First-principles data

| Compound | Symmetry | Functional | Remark | Net moment per formula unit [μB] |
|---|---|---|---|---|
| NpOS | P4/nmm, no. 129 | TM | - | 3.0 |
| Ge3SiS8 | P-42m | r2SCAN+rVV10 | - | 0.00 |
| Fe<sub>3</sub>Ga<sub>2</sub>O<sub>16</sub>P<sub>4</sub> | P-1, no. 2 | r2SCAN+U | the magnetic order is undecided | 4.0 |
| scandium carbide (Sc<sub>3</sub>C<sub>2</sub>) | R-3c, no. 167 | r2SCAN | - | 0.8 |
| barium platinum silicide (BaPtSi) | P2<sub>1</sub>3, no. 198 | r2SCAN+rVV10 | - | 0.00 |
| manganese titanium oxide (Mn<sub>3</sub>TiO<sub>6</sub>) | R3, no. 146 | r2SCAN+U | - | 0.00 |
| Ti<sub>3</sub>Co<sub>2</sub>Cu intermetallic | P4/mmm, no. 123 | LDA | - | 0.00 |
| Cu<sub>4</sub>FeS<sub>7</sub>Si<sub>2</sub> | C2, no. 5 | LDA | not the ground state | 4.00 |
| scheelite-type O<sub>4</sub>ReTl | - | r2SCAN | - | 0.00 |
| hafnium vanadium oxide (Hf<sub>3</sub>VO<sub>8</sub>) | C2/m, no. 12 | SCAN | another spin order may be lower | 1.00 |
| Sc4Co3Ge | P4/mmm | rMS-RPBEl | another spin order may be lower | 1.56 |
| FeRh intermetallic | R-3m, no. 166 | r2SCAN | - | 0.00 |
| trigonal IrTe<sub>2</sub> | - | optB86b-vdW | - | 0.00 |
| BaCo2Cu | Cm | HSE06 | another spin order may be lower | 4.04 |
| Na<sub>3</sub>O<sub>4</sub>P | Pmn2<sub>1</sub>, no. 31 | r2SCAN+rVV10 | - | 0.00 |
| thortveitite-type Cr<sub>2</sub>O<sub>7</sub>P<sub>2</sub> | - | r2SCAN | - | 0.00 |
| nickel manganese oxide (Ni<sub>3</sub>MnO<sub>4</sub>) | I4/mmm, no. 139 | r2SCAN+U | - | 0.00 |
| iron hydride (Fe<sub>3</sub>H) | I4/mmm, no. 139 | r2SCAN | - | 7.8 |
| scandium chromium nitride (ScCrN<sub>2</sub>) | Fd-3m, no. 227 | r2SCAN+rVV10 | - | 0.00 |
| indium oxide (In<sub>2</sub>O) | P4/nmm, no. 129 | r2SCAN | - | 0.00 |
| As<sub>2</sub>MnSe<sub>2</sub> | P-3m1, no. 164 | rMS-RPBEl | another spin order may be lower | 2.51 |
| Sr2NdMn2O7 | I4/mmm | r2SCAN | 4f moments left out; the magnetic order is undecided | 7.00 |
| molybdenum chromium carbide (Mo<sub>2</sub>Cr<sub>21</sub>C<sub>6</sub>) | Fm-3m, no. 225 | r2SCAN | - | 1.24 |
| BaPd<sub>2</sub>Tl<sub>2</sub> intermetallic | I4/mmm, no. 139 | r2SCAN | - | 0.00 |
| zirconium nickel germanide (ZrNiGe) | Pnma, no. 62 | r2SCAN | - | 0.00 |
| F<sub>2</sub>OSn<sub>2</sub> | C2/m, no. 12 | HSEsol | - | 0.00 |
| lanthanum actinium tantalum oxide (LaAcTa<sub>2</sub>O<sub>8</sub>) | I-4, no. 82 | r2SCAN | - | 0.00 |
| beryllium antimonide (Be<sub>3</sub>Sb<sub>2</sub>) | Ia-3, no. 206 | r2SCAN | - | 0.00 |
| mercury oxide (Hg<sub>3</sub>O) | C2/c, no. 15 | rev-vdW-DF2 | - | 0.00 |
| Fe<sub>2</sub>Ir<sub>5</sub> intermetallic | Immm, no. 71 | PBEsol | not the ground state | 3.83 |
| Rh2Sn3S3 | R-3 | r2SCAN+rVV10 | - | 0.00 |
| Ti6RhGe | F4132 | PBEsol | - | 0.00 |